First-principles data

Al$_3$As$_2$Sb in I-4m2, no. 119 by HSEsol → lowest ω$_{opt}$(Γ) (< 0 if imaginary) 74.75 1/cm
Cu$_2$CdSiTe$_2$Se$_2$ in Fmm2, no. 42, F substituting for Te, optimal growth conditions for forming the defect by r2SCAN+rVV10 with HSE06 band edges → formation energy at the VBM for charge state +1 1.19 eV, formation energy at the VBM for charge state -1 3.06 eV, formation energy at the VBM for charge state -2 4.64 eV, formation energy at the VBM for charge state -3 6.41 eV
Pb$_2$CdSSe$_2$ in Imm2, no. 44 by DFT (PBEsol) → lowest ω$_{opt}$(Γ) (< 0 if imaginary) 15.78 1/cm
Cr3Al4 in I4/mmm, (101) surface, ending in Al over Cr and Al by r2SCAN meta-GGA → electron work function 4.22 eV
TiGeO$_4$ in I4$_1$md, no. 109 by HSE06 hybrid DFT → calculated minimum direct band gap 3.20 eV, calculated band gap including spin-orbit coupling 3.20 eV, calculated density 5.21 g cm⁻³, energy relative to the most stable decomposition products 58 meV per atom
CoNiAgSb$_4$ in C2/m, no. 12, (010) biaxial strain, ε = +1% by r2SCAN meta-GGA → density of states N(E) averaged over approximately E$_F$ ± 0.4 eV 0.519 states/eV per atom
Ag$_5$Au$_4$Sn in C2/m, no. 12 by r2SCAN meta-GGA → interband imaginary permittivity ε″ at 0.5 eV 98, interband imaginary permittivity ε″ at 0.75 eV 51, interband imaginary permittivity ε″ at 1 eV 33, interband imaginary permittivity ε″ at 1.25 eV 22, interband imaginary permittivity ε″ at 1.5 eV 12, interband imaginary permittivity ε″ at 2 eV 8.6
Cu8Fe2O5(PO4)4 in C2 by r2SCAN+U and HSE06 → single-crystal elastic constant C11 132 GPa, single-crystal elastic constant C12 67.4 GPa, single-crystal elastic constant C13 77.1 GPa, single-crystal elastic constant C22 179 GPa, single-crystal elastic constant C23 83.6 GPa, single-crystal elastic constant C33 218 GPa